crystal  space group  functional  result
YMg₆Ag₄  #187  DFT (r2SCAN)  Bader volume averaged over Y sites 20.6 Å³; Bader volume averaged over Mg sites 7.8 Å³; Bader volume averaged over Ag sites 40.5 Å³
TlFeTiS₃  #2  DFT (r2SCAN)  Bader volume averaged over Tl sites 29.6 Å³; Bader volume averaged over Fe sites 11.6 Å³; Bader volume averaged over Ti sites 9.4 Å³; Bader volume averaged over S sites 25.4 Å³
Zr₃Ni₄Si₄  #71  DFT (r2SCAN)  Bader volume averaged over Zr sites 13.3 Å³; Bader volume averaged over Ni sites 13.1 Å³; Bader volume averaged over Si sites 15.9 Å³
Fe₄Ni₅  #139  DFT (r2SCAN)  Bader volume averaged over Fe sites 10.9 Å³; Bader volume averaged over Ni sites 11.4 Å³
SnGe  P63mc  DFT (r2SCAN)  Bader volume averaged over Sn sites 29.3 Å³; Bader volume averaged over Ge sites 28.2 Å³
TlScI₄  #12  r2SCAN+rVV10  Bader volume averaged over Tl sites 33.6 Å³; Bader volume averaged over Sc sites 11.6 Å³; Bader volume averaged over I sites 47.3 Å³
TiAu₂Zn₃  #12  DFT (r2SCAN)  Bader volume averaged over Ti sites 10.9 Å³; Bader volume averaged over Au sites 22.0 Å³; Bader volume averaged over Zn sites 13.9 Å³
Pd₅Cu₂Au  #139  DFT (r2SCAN)  Bader volume averaged over Pd sites 15.2 Å³; Bader volume averaged over Cu sites 11.1 Å³; Bader volume averaged over Au sites 17.1 Å³
Ta₂FeB₂  #65  DFT (r2SCAN)  Bader volume averaged over Ta sites 12.8 Å³; Bader volume averaged over Fe sites 13.0 Å³; Bader volume averaged over B sites 9.0 Å³
K4SrSi3O9  Ama2  DFT (r2SCAN)  Bader volume averaged over K sites 19.1 Å³; Bader volume averaged over Sr sites 17.0 Å³; Bader volume averaged over Si sites 2.9 Å³; Bader volume averaged over O sites 17.6 Å³
Y2FePt4Si3  P-4m2  DFT (r2SCAN)  Bader volume averaged over Y sites 14.8 Å³; Bader volume averaged over Fe sites 11.7 Å³; Bader volume averaged over Pt sites 23.8 Å³; Bader volume averaged over Si sites 12.0 Å³
Y₂Zn₁₅Ga₂  #166  DFT (r2SCAN)  Bader volume averaged over Y sites 16.3 Å³; Bader volume averaged over Zn sites 15.3 Å³; Bader volume averaged over Ga sites 17.6 Å³
Y2InSi2  Pbam  DFT (r2SCAN)  Bader volume averaged over Y sites 16.6 Å³; Bader volume averaged over In sites 29.4 Å³; Bader volume averaged over Si sites 23.8 Å³
MnFeAlSi  #47  DFT (r2SCAN)  Bader volume averaged over Mn sites 12.1 Å³; Bader volume averaged over Fe sites 13.4 Å³; Bader volume averaged over Al sites 6.0 Å³; Bader volume averaged over Si sites 17.8 Å³
CsLa₂CuS₄  #63  r2SCAN+rVV10  Bader volume averaged over Cs sites 34.9 Å³; Bader volume averaged over La sites 21.3 Å³; Bader volume averaged over Cu sites 14.3 Å³; Bader volume averaged over S sites 30.8 Å³
Cs₃HfF₇  #8  DFT (r2SCAN)  Bader volume averaged over Cs sites 36.7 Å³; Bader volume averaged over Hf sites 9.5 Å³; Bader volume averaged over F sites 16.2 Å³
full-Heusler Ru₂HfSn  -  DFT (r2SCAN)  Bader volume averaged over Ru sites 18.5 Å³; Bader volume averaged over Hf sites 12.4 Å³; Bader volume averaged over Sn sites 16.2 Å³
Ta6Si5  Ibam  DFT (r2SCAN)  Bader volume averaged over Ta sites 14.6 Å³; Bader volume averaged over Si sites 16.5 Å³
C10H7BrClNO  P-1  r2SCAN+rVV10  Bader volume averaged over C sites 9.5 Å³; Bader volume averaged over H sites 6.0 Å³; Bader volume averaged over O sites 14.1 Å³; Bader volume averaged over N sites 15.6 Å³; Bader volume averaged over Br sites 37.0 Å³; Bader volume averaged over Cl sites 31.2 Å³
Li₄Sc₃PuS₈  #166  DFT (r2SCAN)  Bader volume averaged over Li sites 3.8 Å³; Bader volume averaged over Sc sites 10.2 Å³; Bader volume averaged over Pu sites 19.0 Å³; Bader volume averaged over S sites 29.6 Å³
BaMnFeF₇  #14  r2SCAN+U  Bader volume averaged over Ba sites 23.7 Å³; Bader volume averaged over Mn sites 9.8 Å³; Bader volume averaged over Fe sites 7.2 Å³; Bader volume averaged over F sites 13.9 Å³
Sr₂NiPdO₅  #36  r2SCAN+U  Bader volume averaged over Sr sites 15.8 Å³; Bader volume averaged over Ni sites 10.8 Å³; Bader volume averaged over Pd sites 11.8 Å³; Bader volume averaged over O sites 13.1 Å³
Sc(OH)Br₂·5H₂O  #2  r2SCAN+rVV10  Bader volume averaged over Sc sites 8.4 Å³; Bader volume averaged over O sites 17.5 Å³; Bader volume averaged over H sites 2.2 Å³; Bader volume averaged over Br sites 39.8 Å³
LaPdAl  #62  DFT (r2SCAN)  Bader volume averaged over La sites 22.6 Å³; Bader volume averaged over Pd sites 28.3 Å³; Bader volume averaged over Al sites 15.0 Å³
Fe₃IBr₇  #1  r2SCAN+U+rVV10  Bader volume averaged over Fe sites 11.1 Å³; Bader volume averaged over I sites 37.4 Å³; Bader volume averaged over Br sites 33.7 Å³
KCdPdCl₆  #5  r2SCAN+rVV10  Bader volume averaged over K sites 21.6 Å³; Bader volume averaged over Cd sites 16.0 Å³; Bader volume averaged over Pd sites 14.0 Å³; Bader volume averaged over Cl sites 31.4 Å³
Zr7As4  C2/m  DFT (r2SCAN)  Bader volume averaged over Zr sites 17.3 Å³; Bader volume averaged over As sites 24.8 Å³
TeBr₂  #1  r2SCAN+rVV10  Bader volume averaged over Te sites 27.2 Å³; Bader volume averaged over Br sites 35.8 Å³
Ba₂MgZnSb₄  #119  r2SCAN+rVV10  Bader volume averaged over Ba sites 28.6 Å³; Bader volume averaged over Mg sites 6.8 Å³; Bader volume averaged over Zn sites 19.1 Å³; Bader volume averaged over Sb sites 40.9 Å³
NaAu3Ge  Pa-3  DFT (r2SCAN)  Bader volume averaged over Na sites 8.6 Å³; Bader volume averaged over Au sites 23.2 Å³; Bader volume averaged over Ge sites 15.7 Å³
Sr₂Al₇  #164  DFT (r2SCAN)  Bader volume averaged over Sr sites 19.2 Å³; Bader volume averaged over Al sites 22.7 Å³
Y₂MnAuC  #123  DFT (r2SCAN)  Bader volume averaged over Y sites 15.1 Å³; Bader volume averaged over Mn sites 16.1 Å³; Bader volume averaged over Au sites 33.8 Å³; Bader volume averaged over C sites 15.4 Å³